First-principles data

vdW-DF-C09 run on monoclinic Mg3Sc2Co2 in P2/m, no. 10 finished: D(E) averaged from about 0.4 eV below to about 0.4 eV above EF = 0.795 states/eV per atom
hybrid DFT (HSE06) run on trigonal TlMn2Br6 in P-31m, no. 162 finished: computed min. direct gap = 0.83 eV, computed Eg^SOC = 0.58 eV
r2SCAN+rVV10 with HSE06 band edges run on monoclinic Sr2Ge2Se5 in P21/c, no. 14, Vac(Ge) center, site 4e at 0.49 0.02 0.69 (remark: further charges may be stable) finished: luminescence band width at 300 K for capture of a hole by the defect with charge +1 = 0.41 eV
DFT (r2SCAN) run on orthorhombic SnSi2N2(510) slab in Cmc21, no. 36 finished: surface energy σ = 1.5 J/m^2
phonons alone in r2SCAN, at 300 K run on La2CuGa in Pmmn finished: electronic mean free path ℓ at T = 300 K calculated with r²SCAN = 2.8 nm
r2SCAN+rVV10 run on Cs3Eu2Cl9 in P-3m1 finished: Nv at 300 K = 1.6e+20 per cm³, energy offset ΔE to the next same-spin valence band = 0.00 eV, E_VBM − E_VBM(opposite spin) = 0.27 eV
DFT (r2SCAN) run on orthorhombic NbV2C(130) slab in Cmcm, no. 63 finished: WF = 4.4 eV
a dielectric-dependent hybrid with spin–orbit coupling run on β-AlGaO3/β-AlIn0.25Ga0.75O3 on β-AlGaO3(001) (remark: this method failed a lab check: barrier for holes) finished: ΔEv (β-AlGaO3 relative to β-AlIn0.25Ga0.75O3) = -0.016 eV
r2SCAN+rVV10 run on orthorhombic potassium tetrathiovanadate in Pnma, no. 62 (remark: without LO-TO splitting) finished: highest Γ-point phonon frequency = 510 cm^-1
hybrid DFT (HSE06) run on monoclinic K2CaHgF6 in P21/c, no. 14 finished: computed min. direct gap = 5.57 eV, computed Eg^SOC = 5.20 eV, computed lowest direct bandgap including spin-orbit interaction = 5.44 eV
DFT (r2SCAN) run on La2Sn5 in Cmmm finished: distance between nearest tin atoms = 3.02 Å, dNN(La–Sn) = 3.31 Å
DFT (r2SCAN) run on tetragonal Sr2Au4InSn3 in P-4m2, no. 115 finished: absorption cross section per particle volume (C_abs/V) for a small sphere immersed in water, 400 to 700 nm = 22 μm²/μm³, absorption cross section per particle volume (C_abs/V) for a small sphere immersed in water, 700 to 1350 nm = 6.0 μm²/μm³
r2SCAN shifted to the HSE06 gap run on trigonal BaCd2F6 in P-31m, no. 162 finished: RI (long-wavelength limit) = 1.48, high-frequency dielectric constant = 2.18, real part of the complex refractive index at 589 nm = 1.49, Δn(λ → ∞) = 0.012, optical anisotropy Δn (589 nm) = 0.013, Abbe coefficient = 74
DFT (r2SCAN) run on orthorhombic MgNi5As2 in Immm, no. 71 finished: stiffness matrix element C44 = 46.8 GPa, stiffness matrix element C55 = 64.5 GPa, stiffness matrix element C66 = 38.8 GPa
DFT (r2SCAN) run on MnFe5B3 in Cmcm finished: E_compound − E_competing phases = 21 meV/atom, N(EF) = 0.38 per eV per atom
hybrid DFT (HSE06) run on monoclinic La4SnSbTe2 in P2/m, no. 10 finished: bulk elastic modulus = 54 GPa